Simulation summary

1. Sc3Ni8Sn intermetallic [#160]: r2SCAN 5p-projected electron count per Sn site in the occupied bands 3.1, occupied Sn 5p band center relative to the Fermi level -4.17 eV
2. cesium copper neptunium chloride Cs3Cu2NpCl9 [#12]: r2SCAN+rVV10 first-neighbor distance r(Cu–Cl) 2.36 Å, first-neighbor distance r(Np–Cl) 2.66 Å, first-neighbor distance r(Cs–Cl) 3.48 Å
3. manganese zinc germanide MnZnGe [#139]: r2SCAN average volume per atom 15 A^3/atom
4. Hf6Sn2Si [P-62m]: r2SCAN ρλ figure of merit along the worst transport axis 71.5 ×10⁻¹⁶ Ω m²
5. Er2Mo3O10(SeO3)2·H2O [#11]: r2SCAN incompressibility 80 GPa
6. potassium cobalt oxide K5Co2O4 [#2]: r2SCAN magnetic moment 0.0 Bohr magnetons per atom
7. BaPtF [R-3m]: HSE06 with spin–orbit coupling intrinsic carrier concentration at 600 K 8.2e+16 cm⁻³, intrinsic carrier concentration at 900 K 1.6e+18 cm⁻³
8. strontium indium tantalum oxide Sr2InTaO6 [#12], Li on the Sr site, at the chemical potential limit most favorable to the defect: r2SCAN with HSE06 band edges E_form (EF at midgap) 0.50 eV
9. KVPS5 [#12]: r2SCAN+rVV10 distance to the convex hull 0.0 meV/atom, atomization energy per atom 4.01 eV atom⁻¹, volumetric mass density 2.48 g/cm³
10. Ag2HgSiSe3S [#8], electrons in the conduction band: r2SCAN with spin–orbit coupling (remark: The undoped crystal's own electrons and holes change the coefficient by 10 μV/K or more up to 10¹⁸ per cm³ at 900 K, and the second set's often at heavier doping and lower temperature too. Those values hang on the gap, and on giving electrons and holes the same relaxation time. r2SCAN usually makes a gap too narrow. HSE06 gives these bands a gap of 1.21 eV) thermopower at 600 K for a doping level of 1e+18 cm⁻³ -378 uV/K, thermopower at 600 K for a doping level of 1e+19 cm⁻³ -194 uV/K, thermopower at 600 K for a doping level of 1e+20 cm⁻³ -87 uV/K
11. MgGeN2 [#8], Al on the Mg site, Wyckoff 2a, (x, y, z) = (0, 0, 0), μi fixed by the compound's decomposition products: r2SCAN with HSE06 band edges E_f(q = +1, EF = E_VBM) -1.20 eV, E_f(q = 0, EF = E_VBM) 1.52 eV
12. Ti3SiO [#221]: HSE06 theoretical band-gap energy 0.0 eV
13. hexagonal La2O3 [P-3m1], Al on La's site next to N on O's site: HSE06 (remark: Al_La–N_O(+5) may not be converged; the host may rearrange around N_O(+5); N_O(+5) may not be converged) association energy (Al_La^× + N_O^••••• ⇌ (Al_La-N_O)^•••••, positive means attraction) 1.79 eV
14. Hf2Rh3Zn intermetallic [#164]: r2SCAN interband contribution to ε2 at 3 eV 13, interband contribution to ε2 at 5 eV 14
15. Fe1.5Ni0.5GeO4 [#227], randomly substituted solid solution: r2SCAN+U site-averaged size of the atomic-sphere spin moment on iron 3.47 Bohr magnetons, site-averaged size of the atomic-sphere spin moment on nickel 1.71 Bohr magnetons, site-averaged size of the atomic-sphere spin moment on oxygen 0.06 Bohr magnetons
16. Cr(PO4)F [#15]: r2SCAN with spin–orbit coupling m_orb(Cr) for M ∥ b -0.040 Bohr magnetons
17. magnesium palladium gallium silicide Mg2Pd5GaSi2 [#127]: r2SCAN 3p-projected electron count per Si site in the occupied bands 3.0, occupied Si 3p band center relative to the Fermi level -4.50 eV
18. zinc manganese tin oxide ZnMnSnO4 [#74]: r2SCAN+U distance to the convex hull 26 meV/atom, volumetric mass density 5.96 g/cm³, spin-orbit-corrected formation energy per atom -1.877 eV atom⁻¹
19. potassium silver aluminum fluoride KAg2AlF6 [#225]: PET-MAD-S 1.6 (machine-learned potential) (remark: without LO-TO splitting) ω_max(Γ) 625 1/cm
20. KNaSnS3 [Cmcm]: r2SCAN+rVV10 first-neighbor distance r(Sn–S) 2.33 Å, first-neighbor distance r(Na–S) 2.88 Å, first-neighbor distance r(K–S) 3.25 Å
21. ZnCN2(110) [I-42d]/AlInP2(100) [P-4m2] [zincblende (110)]: r2SCAN+rVV10 interfacial work of separation 0.95 J/m2, minimum distance across the interface d_min 1.85 Å, interface dipole barrier 0.08 eV
22. titanium vanadium boride Ti3VB4 [#8]: MACE-MPA-0 (machine-learned potential) formation energy -0.9 eV atom⁻¹
23. GaGeBr3 [#63]: r2SCAN r²SCAN energy gap without spin-orbit interaction 2.02 eV
24. Zr5Sn3N [P63/mcm], (10-11) surface, ending in half a plane of ZrSn over ZrSn and Zr: r2SCAN surface energy γ 1.6 J/m2